First-principles data

crystal & space group & system & method & result \\
\hline
Co(BrO4)2·6H2O & P-3m1 & - & r²SCAN+rVV10 shifted to the HSE06 gap & refractive index at long wavelengths 1.60; electronic permittivity 2.56; refractive index at 589 nm 1.62; birefringence at long wavelengths 0.036; birefringence at 589 nm 0.036; Abbe number 59 \\
Cu2Hg2Sc2TeS5 & P1 & - & HSE & computed smallest direct gap 1.562 eV \\
Ti2Pt2InBi & I-42d & calculated at 300 K & r²SCAN & lattice thermal conductivity 8.5 W/(m K); isotopically pure lattice thermal conductivity 8.5 W/(m K); lattice thermal conductivity in 100 nm grains 3.9 W/(m K); lattice thermal diffusivity 4.4 mm²/s; isochoric heat capacity 1.92 MJ/(m³ K); heat capacity weighted anharmonic linewidth percent of frequency 0.64 \\
Ti2Ni2Cu3 & C2/m & - & r²SCAN & interband ε2 (0.5 eV) 35; interband ε2 (0.75 eV) 33; interband ε2 (1 eV) 20; interband ε2 (1.25 eV) 22; interband ε2 (1.5 eV) 24; interband ε2 (2 eV) 24 \\